r²SCAN run on hexagonal Mg2Pd (P6_222), (11-20) face finished: work function = 3.79 eV
r2SCAN+U run on monoclinic HfVO4 (P2/c), for T = 300 K finished: phonon frequency at which cumulative κ_lat reaches 50% of the total = 71 cm-1, phonon frequency at which cumulative κ_lat reaches 90% of the total = 294 cm-1
r2SCAN+rVV10 run on triclinic C10H6N6O3 (P-1) finished: elastic stiffness constant C11 = 30.2 GPa, elastic stiffness constant C12 = 12.6 GPa, elastic stiffness constant C13 = 8.7 GPa, elastic stiffness constant C22 = 17.1 GPa, elastic stiffness constant C23 = 12.4 GPa, elastic stiffness constant C33 = 21.9 GPa
r2SCANh run on trigonal HfVBr6 (P-31m), moments aligned in the same direction finished: calculated bandgap = 2.00 eV
r2SCAN+rVV10 run on C2H6MnO6P2 (P-1) finished: EFG Vzz (Mn) = 2.98 ×10²¹ V/m², Mn-site field-gradient asymmetry parameter = 0.19, absolute value of eQV_zz/h at the manganese nucleus = 23.8 MHz, frequency of the uppermost Mn NQR line = 7.08 MHz
r²SCAN run on tetragonal MnFeCo2 (P4/mmm) finished: manganese 3d occupation number per atom = 5.8, normalized first moment of the occupied Mn 3d projected density of states about EF = -1.80 eV, iron 3d occupation number per atom = 6.7, normalized first moment of the occupied Fe 3d projected density of states about EF = -2.76 eV, cobalt 3d occupation number per atom = 7.8, normalized first moment of the occupied Co 3d projected density of states about EF = -1.94 eV
r2SCAN+rVV10 run on monoclinic YRuO4 (P2/c) finished: cell volume per atom = 11.9 Å³ per atom
r2SCAN+D3(BJ) run on monoclinic KNa2Sc3Se6 (Cm) finished: harmonic mean of the directional hole effective masses = 0.448 m_0
r2SCAN with HSE06 band edges run on rhombohedral ZnAl10O16 (R3m), Li-on-Zn substitution, in the growth environment that most promotes this defect (remark: further charges may be stable) finished: energy of formation for net charge +1 with the electron chemical potential at the VBM = 2.25 eV, energy of formation for net charge 0 with the electron chemical potential at the VBM = 1.79 eV, energy of formation for net charge -1 with the electron chemical potential at the VBM = 3.21 eV
r2SCAN+rVV10 run on C8H12O4 (P-1), neutral C vacancy, site 2i at 0.09 0.23 0.46, C-rich finished: unrelaxed formation energy E_f = 6.99 eV, change in total magnetic moment = 0.0 Bohr magnetons
r²SCAN run on trigonal Zr2TiC3 (P-3m1), (10-12) face, Zr2TiC3 termination above Zr2TiC3 finished: work function = 4.18 eV
r²SCAN run on silinaite (NaLiSi2O5·2H2O) finished: static k value = 5.2
PBEsol run on monoclinic Cu2AlGaI8 (C2) finished: formation enthalpy = -0.64 eV per atom
r2SCAN+rVV10 run on triclinic C10H10O4 (P-1) finished: average Bader volume of C = 10.4 Å³, average Bader volume of H = 4.7 Å³, average Bader volume of O = 17.0 Å³
HSE12 run on A15 V3Sn (Pm-3n) finished: frequency of the lowest Γ-point optical mode (negative values denote imaginary frequencies) = 92.76 cm-1
r²SCAN run on Al3PSb2 (P3m1), -1.6% uniaxial strain along [0001] finished: ⟨ε⊥⟩ = 0.352 %